Computed values

perovskite calcium hafnium sulfide / r2SCAN + SOC / hole-band spin splitting 0.00 meV / valence-band spin-splitting coefficient α 0.00 eV Å / conduction band spin-splitting energy 0.00 meV / spin-splitting strength α in the conduction band 0.00 eV Å
AgCoPdO₄ (space group Imma, no. 74), 600 K / r2SCAN+U / intragranular κ_lat along the a axis (grain size 100 nm) 4.0 W/m-K / phonon thermal conductivity in the b direction inside one 100 nm grain 4.5 W/m-K / single-grain lattice thermal conductivity κl (c axis, 100 nm grain) 3.2 W/m-K
LaRuGa (space group C2/m, no. 12) / r²SCAN / ρλ figure of merit along the worst transport axis 31.7 ×10⁻¹⁶ Ω m²
K3TaS4 (space group Pnma) / r2SCAN+rVV10 / root mean square displacement (RMSD) of K along the crystallographic a axis at 298 K 0.156 Å / RMS atomic displacement (K, b axis, 298 K) 0.197 Å / 298 K rms displacement ⟨u_c²⟩^(1/2) of potassium atoms 0.163 Å / root mean square displacement (RMSD) of Ta along the crystallographic a axis at 298 K 0.111 Å / RMS atomic displacement (Ta, b axis, 298 K) 0.133 Å / 298 K rms displacement ⟨u_c²⟩^(1/2) of tantalum atoms 0.114 Å